Calculated properties

crystal  space group  method  remark  result
rhombohedral ReLi2O3  R-3c  r2SCAN meta-GGA  not the ground state; doubtful  volume of the conventional unit cell (hexagonal axes, 36 atoms) 320.9 Å³
monoclinic PbRaF4  Cm  HSE06 hybrid DFT  -  cell volume V (Z = 2) 239.2 Å³
monoclinic HgCu2SiTe3S  Cm  HSE06 hybrid DFT  -  volume of the unit cell (Z = 2) 414.6 Å³
tetragonal Ga4Pb4GeS12  P-421c  r2SCAN meta-GGA  -  unit-cell volume (Z = 2) 1014 Å³
orthorhombic NiPdPtFe3  Amm2  DFT (PBEsol)  -  unit cell volume (12 atoms) 149.9 Å³
hexagonal Mn2SeS  P63/mmc  r2SCAN meta-GGA  -  volume of the conventional unit cell 147.8 Å³; number of formula units Z 2
trigonal TeP2O6F2  P-3  HSE06+D3  -  volume of the conventional unit cell 160.3 Å³; number of formula units Z 1; volume per atom 14.57 Å³
orthorhombic Sb2SiO5  Cmc21  r2SCAN meta-GGA  doubtful: it relaxed to a cell whose proportions differ from the given one's by over 8%  unit cell volume (Z = 4) 436.5 Å³; volume per atom 13.64 Å³